With r2SCAN+rVV10, we obtain for trigonal Sn2(BO3)Br (No. 150) a unit-cell volume of 133.1 Å³, a number of atoms in the cell of 7 and a volume per atom of 19.02 Å³.

With DFT-r2SCAN, we obtain for monoclinic Sn2Te5 (No. 12) a unit-cell volume (Z = 2) of 515.7 Å³ and a volume per atom of 36.84 Å³.

Calculations on Nb31VGe15B (Cm) with DFT-r2SCAN yield a unit-cell volume of 1619 Å³, a number of atoms in the cell of 96 and a volume per atom of 16.86 Å³.

Calculations on Ni2Cu7Sn3 (P3m1) with DFT-PBEsol yield a unit-cell volume (12 atoms) of 161.9 Å³.

Calculations on orthorhombic B5CN4 (No. 51) with DFT-PBEsol yield a unit-cell volume of 120.2 Å³ and a number of atoms in the cell of 20.

With DFT-r2SCAN, we obtain for Cu3Si (I4/mmm) a unit-cell volume (8 atoms) of 92.72 Å³.

With MACE-MPA-0 (machine-learned potential), we obtain for Pt3PdBi3Sb5 (P1) a unit-cell volume (Z = 1) of 296.5 Å³.

Calculations on cubic Ba2AlTaO6 (No. 225) with r2SCAN+rVV10 yield a unit-cell volume (Z = 4) of 502.9 Å³.

Calculations on La2MnTaO6 (P21/c) with DFT-r2SCAN yield a unit-cell volume of 265.4 Å³ and a number of formula units Z of 2.

With r2SCAN+SOC, we obtain for rhombohedral Na3LuF6 (No. 146) a unit-cell volume (hexagonal axes) of 423.6 Å³ and a number of formula units Z of 3.

Calculations on tetragonal Zn2SSe (No. 122) with DFT-PBEsol yield a unit-cell volume of 330.6 Å³ and a number of formula units Z of 4.

With DFT-PBEsol, we obtain for orthorhombic Mo3B (No. 63) a unit-cell volume of 207.0 Å³ and a number of formula units Z of 4.

Calculations on triclinic CuS2O6F2 (No. 2) with r2SCAN+U+rVV10 yield a unit-cell volume of 140.0 Å³ and a number of atoms in the cell of 11.

With GAM, we obtain for monoclinic Sr4P2ClBr (No. 10) a unit-cell volume of 256.0 Å³ and a number of atoms in the cell of 8.

Calculations on Ba2La5MgGa12 (R-3m) with r2SCAN+rVV10 yield a unit-cell volume (hexagonal axes, Z = 3) of 1593 Å³.

With SevenNet-0+D3(BJ) (machine-learned potential), we obtain for InAl2PAs2 (Cm) a unit-cell volume (Z = 2) of 281.5 Å³.